DFT results

We ran HSE06+D3 on Cd5SeS4 (Cmc21) and found that its volume of the unit cell is 1005 Å³ and its number of atoms in the cell is 40.
When In2WO4 (C2) is calculated with r2SCAN+rVV10, the volume of the unit cell (28 atoms) is 521.6 Å³ and the volume per atom is 18.63 Å³.
We ran DFT (r2SCAN) on RbKMg2As2 (P4mm) and found that its volume of the unit cell is 166.8 Å³ and its number of formula units Z is 1.
We ran DFT (r2SCAN) on Sr2AlS3 (Pc) and found that its volume of the unit cell (48 atoms) is 1325 Å³.
When YGa2Si (P4/mmm) is calculated with DFT (r2SCAN), the volume of the unit cell (Z = 1) is 75.16 Å³.
When Ti4BiN (Cmcm) is calculated with DFT (r2SCAN), the volume of the unit cell is 399.1 Å³ and the number of formula units Z is 4.
When HfO2 (Pmn21) is calculated with hybrid DFT (HSE06), the volume of the unit cell is 66.84 Å³, the number of formula units Z is 2 and the volume per atom is 11.14 Å³.
When stannite Cu2CdSnSe4 (I-42m) is calculated with DFT (PBEsol), the volume of the unit cell (Z = 2) is 384.3 Å³.
When OsOBr2 (Immm) is calculated with rev-vdW-DF2, the volume of the unit cell (8 atoms) is 167.6 Å³ and the volume per atom is 20.95 Å³.
When KMgP (P4/nmm) is calculated with DFT (PBEsol), the volume of the unit cell is 146.1 Å³, the number of formula units Z is 2 and the volume per atom is 24.35 Å³.
We ran DFT (PBEsol) on ZnCdSe2 (P-4m2) and found that its volume of the unit cell is 100.2 Å³, its number of formula units Z is 1 and its volume per atom is 25.05 Å³.
When GaCu2InO4 (P2/m) is calculated with DFT (PBE), the volume of the unit cell is 102.6 Å³ and the number of formula units Z is 1.
When Sr3ZnCoO6 (R-3c) is calculated with r2SCAN+U, the volume of the unit cell (hexagonal axes, 66 atoms) is 850.1 Å³.
When La2MgSb4 (P-4m2) is calculated with DFT (r2SCAN), the volume of the unit cell (7 atoms) is 217.1 Å³.
We ran DFT (PBE) on K2Cu2Zr3Se8 (C2/m) and found that its volume of the unit cell is 785.1 Å³ and its number of formula units Z is 2.
When CdNi2Br6 (P-31m) is calculated with rVV10, the volume of the unit cell is 233.0 Å³, the number of formula units Z is 1 and the volume per atom is 25.89 Å³.
We ran r2SCAN+U on Na2PbNpCl8 (P2/m) and found that its volume of the unit cell (Z = 1) is 355.6 Å³ and its volume per atom is 29.63 Å³.
When BaZn2AlSn (I4mm) is calculated with DFT (r2SCAN), the volume of the unit cell (Z = 2) is 241.2 Å³.
When Ga4BAs5 (R3m) is calculated with r2SCAN+rVV10, the volume of the unit cell (hexagonal axes, 30 atoms) is 622.2 Å³.
We ran DFT (r2SCAN) on Ca2Cu2Te3 (P-3m1) and found that its volume of the unit cell (77 atoms) is 2058 Å³.
We ran DFT (PBE) on LuSc2N3 (Immm) and found that its volume of the unit cell (Z = 2) is 146.6 Å³.
When ZrVI6 (P-31m) is calculated with PET-OMat-S+D3(BJ) (machine-learned potential) (remark: not the ground state), the volume of the unit cell is 286.3 Å³ and the number of atoms in the cell is 8.
When B2PAs (I-42d) is calculated with hybrid DFT (HSE06), the volume of the unit cell is 200.0 Å³ and the number of atoms in the cell is 16.
We ran EAM (force field) on PdPt5Ag2 (P2/m) and found that its volume of the unit cell (Z = 1) is 121.4 Å³.
We ran DFT (r2SCAN) on Ba2AuP (P21/m) and found that its volume of the unit cell (Z = 2) is 306.5 Å³.
When MgGeP2O8 (C2/m) is calculated with r2SCAN+D3(BJ), the volume of the unit cell (Z = 2) is 247.1 Å³.
When LiCa4Al3N6 (C2) is calculated with DFT (r2SCAN), the volume of the unit cell (28 atoms) is 362.3 Å³ and the volume per atom is 12.94 Å³.
When Ta3VIr2Co4 (Amm2) is calculated with PET-OMat-S (machine-learned potential), the volume of the unit cell is 274.3 Å³, the number of atoms in the cell is 20 and the volume per atom is 13.72 Å³.
When Tl (Im-3m) is calculated with DFT (PBEsol), the volume of the unit cell (2 atoms) is 57.12 Å³ and the volume per atom is 28.56 Å³.
We ran DFT (r2SCAN) on La3Ir2Cu2Si4 (Immm) and found that its volume of the unit cell (22 atoms) is 427.2 Å³ and its volume per atom is 19.42 Å³.
When TaNbO5 (P2/m) is calculated with DFT (PBEsol), the volume of the unit cell is 242.8 Å³, the number of formula units Z is 2 and the volume per atom is 17.34 Å³.
When Lu2Sc2S4Br3Cl (Fmm2) is calculated with SCAN+rVV10 (remark: doubtful: the cell isn't fully relaxed), the volume of the unit cell (48 atoms) is 1237 Å³ and the volume per atom is 25.78 Å³.